Simulation summary

rVV10 predicts that ordered BBr0.5I2.5 (Pm) has a cell volume (8 atoms) of 290.1 Å³ and a volume per atom of 36.26 Å³.
vdW-DF3-opt2 predicts that CuAlBi (P63mc) has a unit cell volume (Z = 2) of 129.1 Å³.
PET-OMat-S (machine-learned potential) gives Zr6GaSn (P-6m2) a unit cell volume of 173.0 Å³ and a number of formula units Z of 1.
r2SCAN meta-GGA predicts that Fe5CoPd3Pt (Pmm2) has a unit-cell volume (10 atoms) of 133.6 Å³ and a volume per atom of 13.36 Å³.